[Stillinger-Weber (force field)] Hg2STe (P-4m2): unit cell volume = 116.3 Å³, number of formula units Z = 1, volume per atom = 29.09 Å³
[PET-OMAD-S (machine-learned potential)] LaVO4 (P4/nbm): unit cell volume = 162.2 Å³, number of atoms in the cell = 12
[PET-OMat-S (machine-learned potential)] Zr2CrPt (Cmmm): unit cell volume = 141.9 Å³, number of atoms in the cell = 8
[LDA] Hg4S2SeTe (R3m): unit cell volume (hexagonal axes) = 666.3 Å³, number of formula units Z = 3, volume per atom = 27.76 Å³
[HISS] CoPt8 (I4/mmm) (remark: doubtful): unit cell volume = 268.5 Å³, number of atoms in the cell = 18
[r2SCAN] Ba2Au7Ge (P-4m2): unit cell volume = 244.3 Å³, number of formula units Z = 1, volume per atom = 24.43 Å³
[r2SCAN] Y4RuAg (F-43m): unit cell volume = 2461 Å³, number of formula units Z = 16
[r2SCAN] Ni3RhAs4Se4 (P1): unit cell volume = 205.3 Å³, number of atoms in the cell = 12